Simulation summary

At the GGA-PBEsol level, RuPtRhAl in #216 shows a cell volume (16 atoms) of 225.0 Å³. According to MEAM (force field), NiPt in #187 has a cell volume of 26.45 Å³, a number of atoms in the cell of 2 and a volume per atom of 13.23 Å³. According to r²SCAN, CsLaCl$_3$ in #221 has a cell volume of 179.8 Å³ and a number of atoms in the cell of 5. At the GGA-PBEsol level, ordered SnS$_{1.5}$Se$_{0.25}$Te$_{0.25}$ in #160 shows a cell volume (hexagonal axes) of 890.7 Å³ and a number of atoms in the cell of 36.